Calculated properties

Formula; Symmetry; Method; Remark; Mixing energy relative to Au2C3S3 and Au2C3Se3 in the P-1 structure [meV/atom]
Au2C3SeS2; P-1, #2; DFT-PBEsol; doubtful: the cell and its end members may not have kept one structure; -0.091